Computed values

Zr<sub>3</sub>Pd<sub>2</sub>Ni<sub>2</sub>Bi<sub>2</sub>As<sub>2</sub> [Pm, No. 6] / DFT (r2SCAN) / conventional cell volume (Z = 1): 210.4 Å³
MgCu<sub>2</sub>GeTe<sub>4</sub> [I-42m, No. 121] / hybrid DFT (HSE06) / conventional cell volume: 457.8 Å³ / number of formula units Z: 2
ThGa<sub>2</sub>C [R-3m, No. 166] / r2SCAN+SOC / conventional cell volume (hexagonal axes, 36 atoms): 692.6 Å³ / volume per atom: 19.24 Å³
open-framework silicon (Si24) / modified Tersoff (force field) (remark: doubtful: it relaxed to a cell whose proportions differ from the given one's by over 8%) / conventional cell volume: 525.4 Å³ / number of atoms in the cell: 24
Zr2PtSi2 [P4/mbm] / r2SCAN+SOC / conventional cell volume: 167.9 Å³ / number of atoms in the cell: 10
Na2Cd12S15 [P1] / r2SCAN+rVV10 / conventional cell volume (29 atoms): 705.9 Å³ / volume per atom: 24.34 Å³
PbMgSeTe [R3m, No. 160] / PET-OMat-S (machine-learned potential) / conventional cell volume (hexagonal axes): 337.7 Å³ / number of atoms in the cell: 12
MgZnGe2O6 [C2/c] / DFT (PBE) / conventional cell volume: 465.9 Å³ / number of formula units Z: 4 / volume per atom: 11.65 Å³